Calculations on tetragonal Ba2OF2 (P42/mcm, no. 132) with DFT-r2SCAN yield a hole mass (in the ab plane) of 11 m_e and a hole mass (along c) of 5.5 m_e.

Calculations on antisite calcium on the aluminum sublattice (Ca_Al) in tetragonal tricalcium aluminate (I4/mmm, no. 139) with r2SCAN with HSE06 band edges (remark: further charges may be stable) yield a transition level above valence band (0/-1) of 0.81 eV and a transition level below conduction band (0/-1) of 3.39 eV.

With DFT-r2SCAN, we obtain for the gallium–gallium complex (Ga_Al–Ga_Al) in θ-alumina a binding energy (positive if they attract) (Ga_Al(0) + Ga_Al(0) → Ga_Al–Ga_Al(0)) of 0.00 eV.

With DFT-r2SCAN, we obtain for tetragonal Ti4NbN4 (I4/m, no. 87) a formation energy of -1.71 eV/atom.

With DFT-r2SCAN, we obtain for MoCr4Pt (F-43m) a states at the Fermi level of 1.00 per eV per atom.

With r2SCAN with HSE06 band edges, we obtain for Cu on Zn's site in β-Zn2P2O7 (C2/m) (in the growth that favours it most) a formation energy with Fermi level at valence band top (charge -1) of 3.88 eV.

Calculations on orthorhombic HgZnS2 (Pmn21, no. 31) with DFT-r2SCAN (remark: signs depend on the cell's orientation) yield a Pockels coefficient (r51) of -9.22 pm/V, a Pockels coefficient (r13) of -7.26 pm/V, a Pockels coefficient (r23) of 6.56 pm/V, a Pockels coefficient (r42) of 5.40 pm/V and a Pockels coefficient (r33) of 0.66 pm/V.

Calculations on MgFeTiO4 (P41) with r2SCAN+U yield an electron density of states mass of 4.1 m_e, an effective density of conduction states at 300 K of 2.1e+20 per cm³, a distance to the next conduction band of its spin of 0.00 eV, a hole mass of 50 m_e, a hole density of states mass of 19 m_e and an effective density of valence states at 300 K of 2.1e+21 per cm³.

Calculations on monoclinic Rb3Ba2UO6 (C2/m, no. 12) with r2SCAN+U yield a calculated least direct gap of 2.32 eV and a calculated band gap with spin-orbit coupling of 2.19 eV.

With DFT-r2SCAN, we obtain for orthorhombic CoNi (Pmmn, no. 59) a shear modulus of 95.5 GPa, a Poisson ratio of 0.31, a density of 9.22 g/cm³, a hydrostatic bulk modulus of 225 GPa and a universal anisotropy index of 0.26. In experiments on CoNi (fcc, Fm-3m), the shear modulus is 69.6 GPa.

With r2SCAN with HSE06 band edges, we obtain for Li on Nb's site in Li3NbO4 (P2/c) a transition level above valence band (0/-1) of 1.80 eV, a transition level below conduction band (0/-1) of 3.68 eV, a transition level above valence band (-1/-2) of 2.17 eV, a transition level below conduction band (-1/-2) of 3.31 eV, a transition level above valence band (-2/-3) of 2.80 eV and a transition level below conduction band (-2/-3) of 2.68 eV.

With r2SCAN+U, we obtain for monoclinic MgCr3O9 (Cc, no. 9) an electron mass (along a) of 4.6 m_e and an electron mass (along b) of 8.3 m_e.

With DFT-HSE06, we obtain for rhombohedral AgLiSn2Br6 (R3, no. 146) a calculated band gap of 3.57 eV.

Calculations on a V3Pt gate on a-HfSiO4 with r2SCAN with HSE06 band edges (remark: a learned potential made the glass; doubtful) yield a hole barrier of 4.463 eV.

With DFT-r2SCAN, we obtain for tetragonal RbKMg2H6 (P4/mmm, no. 123) a formation energy of -0.34 eV/atom.

With DFT-r2SCAN, we obtain for orthorhombic VMoNi6 (Pmm2, no. 25) a nearest neighbours (Ni–Ni) of 2.44 Å, a nearest neighbours (Mo–Ni) of 2.47 Å and a nearest neighbours (V–Ni) of 2.47 Å.